B1 HfN, at a pressure of 4.5 GPa by r²SCAN -> room-temperature resistivity 14.6 μΩ cm [observed: HfN (rock-salt, Fm-3m) at ambient pressure: resistivity 33 μΩ cm (bulk, approximate)]
MgBeS2O8 (P-4, #81) by r²SCAN -> D_calc 2.26 g/cm3, decomposition energy (negative if stable) 49 meV atom⁻¹, atomization energy per atom 4.85 eV per atom
β-HgS (F-43m, #216) by GGA-PBEsol (remark: doubtful) -> mean coefficient of linear thermal expansion at T = 300 K 2.855 ppm/°C [observed: linear thermal expansion coefficient 7.7 10⁻⁶/K (zincblende, 300 K)]
Bi2Ca2Ba (Pnma, #62) by r2SCAN+rVV10 -> average volume per atom 37.9 A^3/atom
ordered Sc0.75In0.25N (Pm-3m, #221) by GGA-PBEsol -> average volume per atom 11.6 A^3/atom
LuN2 (Fm-3m, #225) by AM05 -> average volume per atom 12.5 A^3/atom
TbLiO2 (C2/m, #12) by HSE (remark: 4f levels left out) -> calculated band gap 5.84 eV
InCl3 (P63/mmc, #194) by rev-vdW-DF2 -> D_calc 3.05 g/cm3, decomposition energy (negative if stable) 147 meV atom⁻¹ [observed: InCl3 (C2/m): density 3.46 g/cm³ (298 K)]